Computed values

Calculations on BSi2As (I-42d) with TPSSh yield a cell volume V (Z = 4) of 259.2 Å³.
Calculations on TiZr₂N₃ (P2₁/m, no. 11) with GGA-PBEsol yield a cell volume V (Z = 2) of 132.1 Å³.
Calculations on BiSc₂Se (R3̄m, no. 166) with HSE yield a cell volume V (hexagonal axes, 12 atoms) of 279.8 Å³.
With rVV10, we obtain for C₁₁H₂₄Cl₆Al₂Te₂ (P1̄, no. 2) a cell volume V of 1160 Å³ and a number of atoms in the cell of 90.
With revPBE0, we obtain for Co₂ZrHfAs₂ (P4̄m2, no. 115) a cell volume V of 96.65 Å³ and a number of formula units Z of 1.
With r²SCAN, we obtain for NaSr2GdSn12O16 (Pm) a cell volume V (Z = 1) of 593.3 Å³.
Calculations on MnRuF6 (P-1) with r²SCAN yield a cell volume V of 103.2 Å³ and a number of atoms in the cell of 8.
With HSE, we obtain for Ga₅N₂Sb₃ (R3m, no. 160) a cell volume V (hexagonal axes, Z = 3) of 641.8 Å³.
Calculations on WGe (Pmma, no. 51) with GGA-PBEsol yield a cell volume V of 59.72 Å³ and a number of formula units Z of 2.
Calculations on BiGa₆Ca₃Sb₂ (C2/m, no. 12) with HISS yield a cell volume V of 575.2 Å³ and a number of atoms in the cell of 24.
With HSEsol, we obtain for Ca2Sb2O7 (Fd-3m) a cell volume V of 1079 Å³ and a number of formula units Z of 8.
With r²SCAN, we obtain for Hf (Fm3̄m, no. 225) a cell volume V of 89.28 Å³ and a number of atoms in the cell of 4.
With PET-MAD-S 1.6 (machine-learned potential), we obtain for TiZr₂HfN₄ (P6̄m2, no. 187) a cell volume V of 90.26 Å³ and a number of atoms in the cell of 8.
Calculations on ScTlRb₂Cl₆ (Fm3̄m, no. 225) with PET-OMAD-S (machine-learned potential) yield a cell volume V of 1289 Å³ and a number of atoms in the cell of 40.
With GGA-PBEsol, we obtain for Hf2ZrSiO8 (P-42m) a cell volume V (Z = 1) of 124.7 Å³.
Calculations on OsBa₂H₆ (Fm3̄m, no. 225) with DFT-LDA yield a cell volume V of 490.7 Å³ and a number of formula units Z of 4.
With GGA-PBEsol, we obtain for HfTiO₄ (Pnc2, no. 30) a cell volume V of 133.5 Å³ and a number of atoms in the cell of 12.
Calculations on LiKS (P4/nmm, no. 129) with PET-OMat-S (machine-learned potential) yield a cell volume V of 132.0 Å³ and a number of formula units Z of 2.
With GGA-PBEsol, we obtain for CsHO (Cmc2₁, no. 36) a cell volume V of 209.9 Å³, a number of atoms in the cell of 12 and a volume per atom of 17.49 Å³.
With r²SCAN, we obtain for Mo (Fddd) a cell volume V of 127.3 Å³ and a number of atoms in the cell of 8.
Calculations on Bi₂PtSr₄ (I4̄2d, no. 122) with GGA-PBE yield a cell volume V (28 atoms) of 987.3 Å³ and a volume per atom of 35.26 Å³.
Calculations on Cd₄S₂SeTe (P4̄m2, no. 115) with HSE yield a cell volume V of 229.2 Å³ and a number of formula units Z of 1.
With GGA-PBEsol, we obtain for Ni₅CoPdMn (Pmm2, no. 25) a cell volume V (Z = 1) of 89.41 Å³.
Calculations on H2MnFeO4 (Pmc21) with r²SCAN yield a cell volume V of 134.9 Å³ and a number of atoms in the cell of 16.